Calculated properties

PBEsol gives Pd2CuIn (I4/mmm) a cell volume V of 119.4 Å³, a number of atoms in the cell of 8 and a volume per atom of 14.93 Å³. HSE06 predicts that NaLaTe2 (R-3m) has a cell volume V (hexagonal axes) of 417.3 Å³ and a number of formula units Z of 3. r2SCAN+rVV10 predicts that Ga7AlN8 (P3m1) has a cell volume V of 178.9 Å³ and a number of atoms in the cell of 16. PBEsol predicts that In5P2Sb3 (Imm2) has a cell volume V of 612.4 Å³, a number of atoms in the cell of 20 and a volume per atom of 30.62 Å³. r2SCAN+rVV10 predicts that Mg2Pd2TeSeO12 (C2) has a cell volume V (Z = 2) of 386.7 Å³ and a volume per atom of 10.74 Å³. r2SCAN predicts that Si8BAs (P1) has a cell volume V (Z = 1) of 185.1 Å³. r2SCAN+rVV10 gives KPd4P2 (Cmmm) a cell volume V of 260.0 Å³ and a number of formula units Z of 2. SevenNet-0 (machine-learned potential) gives Nd2BiSb3O8I2 (I4mm) a cell volume V of 599.5 Å³, a number of formula units Z of 2 and a volume per atom of 18.73 Å³. PBE predicts that fcc Ti has a cell volume V of 69.35 Å³ and a number of atoms in the cell of 4. PET-OMat-S (machine-learned potential) gives Mo2PdNiSi2 (F-43m) a cell volume V (96 atoms) of 1512 Å³. HSE06 predicts that PbO (P4/nmm) has a cell volume V of 89.12 Å³, a number of formula units Z of 2 and a volume per atom of 22.28 Å³. r2SCAN gives Sr8CrRh3O16 (I-42m) a cell volume V (56 atoms) of 753.2 Å³.